Calculated properties

orthorhombic Ga4 In1 Sb5 (space group Imm2) by PET-OMAD-S (machine-learned potential) => unit cell volume 593.2 Å³, number of formula units Z 2
orthorhombic ordered Cd0.75Hg0.25S (space group Amm2) by PET-OMat-S (machine-learned potential) => unit cell volume 421.5 Å³, number of atoms in the cell 16, volume per atom 26.35 Å³